Crystal, Symmetry, Functional, Result
Al1 N2 Y1, P4/mmm, rVV10, cell volume 49.92 Å³; number of atoms in the cell 4; volume per atom 12.48 Å³
RuTaO4, I41md, r2SCAN, cell volume 269.0 Å³; number of formula units Z 4
PbGe2Si2, Imm2, HISS, cell volume 484.0 Å³; number of formula units Z 4; volume per atom 24.20 Å³
AlB2-type CrB₂, P6/mmm, r2SCAN+rVV10, cell volume (3 atoms) 23.34 Å³
Hf1 S8 Sn1 Ti2, C222, PET-OMAD-S (machine-learned potential), cell volume 538.9 Å³; number of atoms in the cell 24
Cr2 F6 K1, I4̄m2, r2SCAN+U, cell volume 256.7 Å³; number of formula units Z 2
Se10 Ti2 Zr3, C2/m, r2SCAN+D3(BJ), cell volume 724.6 Å³; number of formula units Z 2
WZrTa2Ge2, I4mm, HSE06, cell volume 208.9 Å³; number of atoms in the cell 12